Calculated properties

1. LaAuN (I4/mmm): DFT (r2SCAN) energy spacing of the two uppermost valence bands 0.46 eV
2. Fe3AlInSi3 (P-1), -2% biaxial strain in the (001) plane: MACE-MPA-0 (machine-learned potential) volume 12.6 Å3/atom
3. cubic ZnSe(111)A/InSe(0001) (P6₃/mmc): r²SCAN+rVV10 with HSE06 band edges E_v(film) - E_v(substrate) 0.661 eV, E_c(film) - E_c(substrate) 1.88 eV
4. CaMoF6 (C2/m): r²SCAN+U AFM ordering temperature (T_N) 0.88 K, molecular-field ordering temperature 1.2 K, Weiss temperature θ_W -1.2 K, magnon energy bandwidth 0.35 meV, maximum spin-wave velocity 0.18 km s⁻¹, smallest spin wave velocity 0.13 km s⁻¹
5. ordered ZnS₀.₆Te₀.₄ (C2), uniaxial strain ∥ [010]: -3%: Stillinger-Weber (force field) lowest ω_opt(Γ) (< 0 if imaginary) 104.6 cm-1
6. orthorhombic GeSe(100)/trigonal Mg₄Ta₂O₉(0001) interface: r²SCAN+rVV10 interfacial work of separation 0.57 J m-2, minimum interfacial distance 2.79 angstrom, interfacial dipole energy 0.20 eV
7. ordered Sr₀.₅Ca₀.₅Ag (Pmma): DFT (r2SCAN) G 15 GPa, elastic modulus 38 GPa
8. MnCr2S4 (C2/m): r²SCAN and PBEsol+U wavenumber of the most intense infrared band 315 cm-1, IR intensity of the most intense mode 605 km/mol, combined IR intensity of all vibrational modes 2584 km/mol, highest infrared-active longitudinal optical mode frequency 379 cm-1
9. MgTaCoRu (F-43m): DFT (r2SCAN) dip position in the reflection spectrum 490 nm, reflectance at the dip 47 %
10. SrCdAg₅ (I4̄m2): PET-OMat-S (machine-learned potential) lowest ω_opt(Γ) (< 0 if imaginary) 55.93 cm-1
11. Al₂TeSe₄ (I4/m): hybrid DFT (HSE06) calculated E_g (direct) 2.58 eV, calculated electronic band gap E_g with SOC included 2.09 eV, calculated direct gap E_g,dir with spin-orbit coupling included 2.46 eV
12. Ca₄P₆N₁₂S (I4̄3m), at T = 600 K: DFT (r2SCAN) frequency at which the normalised accumulated lattice thermal conductivity for 100 nm crystallites reaches 50% 175 cm-1, frequency at which the normalised accumulated lattice thermal conductivity for 100 nm crystallites reaches 90% 614 cm-1
13. TiPoO₄ (Cmc2₁): r²SCANh total magnetic moment per atom 0.00 μB/atom
14. V3Fe (Fm-3m): DFT (r2SCAN) volumetric mass density 6.89 g/cm³, decomposition energy (negative if stable) 23 meV atom⁻¹, E_coh per atom 4.73 eV atom⁻¹, DOS(E_F) 0.66 per eV per atom
15. Ba₃CuAu₃ (Imm2): DFT (r2SCAN) interband contribution to ε_2 at 0.5 eV 35, interband contribution to ε_2 at 0.75 eV 21, interband contribution to ε_2 at 1 eV 18, interband contribution to ε_2 at 1.25 eV 21, interband contribution to ε_2 at 1.5 eV 20, interband contribution to ε_2 at 2 eV 11
16. monoclinic Pt₅Se₄(001)/chalcopyrite MgGeAs₂(110) interface: r²SCAN+rVV10 minimum interfacial distance 2.41 angstrom, interfacial dipole energy 0.69 eV
17. Zn2SnGeN4 (I-4): r²SCAN with spin–orbit coupling (remark: The undoped crystal's own electrons and holes change the coefficient by 10 μV/K or more up to 10¹⁸ per cm³ at 900 K, and the second set's often at heavier doping and lower temperature too. Those values hang on the gap, and on giving electrons and holes the same relaxation time. r2SCAN usually makes a gap too narrow. HSE06 gives these bands a gap of 2.03 eV) intrinsic conductivity per unit relaxation time (σ/τ) at T = 900 K 0.0090 ×10¹⁸ per Ω m s
18. CaMgCo₄ (F4̄3m), uniaxial strain ∥ [001]: +0.75%: DFT-PBEsol volumetric mass density 5.978 g/cm³, mean nearest-neighbour distance 2.573 angstrom, shortest Mg nearest-neighbour distance 2.865 angstrom, maximum first-shell bond length around magnesium 3.003 angstrom, mean transverse strain ε_trans -0.270 %
19. MgPt₂Ni (Cmmm), strained +4.5% in shear between [010] and [100]: r²SCAN+SOC total magnetic moment per atom 0.26 μB/atom
20. KTlAl2Cl8 (R-3): r²SCAN+rVV10 energy above the ground-state hull 9 meV atom⁻¹, E_coh per atom 3.66 eV atom⁻¹, volumetric mass density 2.86 g/cm³, formation energy E_f calculated with spin–orbit coupling (SOC) -1.869 eV atom⁻¹
21. Li₃Mn₂TiSe₆ (C2/m): hybrid DFT (HSE06) calculated single-spin-channel band gap 1.53 eV
22. InGaS3 (P61): DFT (r2SCAN) n_o 2.318, n (E ∥ c) 2.353
23. LiCrS₂ (P3̄m1): DFT (r2SCAN) volumetric mass density 3.24 g/cm³, decomposition energy (negative if stable) -80 meV atom⁻¹, E_coh per atom 4.04 eV atom⁻¹; vs expt.: density 3.26 g/cm³ (ordered NiAs type, X-ray density, X-ray diffraction)
24. Ba₇Au₂N₂ (C2/m): DFT (r2SCAN) plasma frequency ω_p 1.50 eV, square root of the mean-square Fermi velocity 2.49 ×10⁵ m/s, resistivity–mean free path product (ρλ) 57.3 ×10⁻¹⁶ Ω m², ħω_p,min 1.32 eV, maximum plasma frequency 1.81 eV, resistivity–mean free path product along the best axis 39.9 ×10⁻¹⁶ Ω m²
25. CdZn2O3 (Pm): hybrid DFT (HSE06) calculated largest spacing between adjacent energy levels near the Fermi level 1.713 eV, calculated E_gap (HOMO-LUMO) 1.713 eV
26. PbIn₂UBr₈ (P1̄): r²SCAN+U N_v at 300 K 6.9e+19 cm⁻³, energy separation to the next valence band of the same spin 0.24 eV, energy distance to the opposite-spin VBM 0.03 eV
27. SrCa₂Pd₇Pt₂ (R3̄m): DFT (r2SCAN) B_0 119 GPa
28. cubic Mg₂Sn: DFT (r2SCAN) (remark: without spin-orbit coupling) calculated electronic band gap 0.20 eV; vs expt.: band gap 0.33 eV (C1)
29. NaHoNiWO₆ (P2₁): r²SCAN+U shifted to the HSE06 gap refractive index approximately perpendicular to (001) at a wavelength of 589 nm 2.14, index of refraction at 6° to the a-axis for a wavelength of 589 nm 2.17, RI at 589 nm (along b) 2.20
30. Ag2GaAlO4 (P-3m1), at 600 K: DFT (r2SCAN) third- to second-order force ratio F_3/F_2 in percent at classical thermal displacements 23, 100 × τ_4ph⁻¹/τ_total⁻¹ for heat-carrying modes 17, percentage contribution of tunneling to thermal conductivity 4
31. K₅InBr₆ (C2/m): r²SCAN+rVV10 E_f -1.76 eV atom⁻¹
32. In3ThCl7 (Cm): r²SCAN+rVV10 shortest Th–Cl distance 2.68 angstrom, shortest In–Cl distance 2.90 angstrom